Computed values

Compound	Space group	Case	Theory	Remark	Result
triclinic V4O7F5	P1	-	r²SCAN+U	-	m*_h (∥ [1−10]) 2.4 m_e
L12 TiCo3	Pm-3m	+0.75% biaxial strain in the (001) plane	MEAM (force field)	without LO-TO splitting	ω_max(Γ) 276 cm⁻¹
orthorhombic strontium calcium tungsten nitride (SrCa2WN4)	Pmn21	T/K = 300	r²SCAN	-	heat-carrier mean free path (median) 52 nm; median velocity of the phonons responsible for heat conduction 2.6 km s⁻¹; median lifetime of heat-carrying phonons 19 ps
4H-carborundum	-	chlorine-nitrogen pair (Cl_C–N_i)	HSE06	shallow levels aren't counted	lowest stable charge state -1 e
orthorhombic Al2In2SbTe3	Imm2	-	MS-PBEl	-	D(E) averaged from about 0.2 eV below to about 0.2 eV above E_F 0.334 states/eV per atom
orthorhombic calcium niobium sulfide (CaNb2S4)	Pbcm	-	r²SCAN	-	E above hull 0.0 meV per atom; E_coh per atom 5.50 eV per atom; mass density 4.19 g/cm^3
orthorhombic V-Rh-Ga compound VRh5Ga4	Cmmm	-	r²SCAN	-	V/N 14 Å3/atom
tetragonal calcium palladium copper germanide (Ca2PdCu4Ge3)	P-4m2	-	r²SCAN	-	absorption cross section per unit volume of a small sphere in water from 400 to 700 nm 27 μm²/μm³; absorption cross section per unit volume of a small sphere in water from 700 to 1350 nm 5.6 μm²/μm³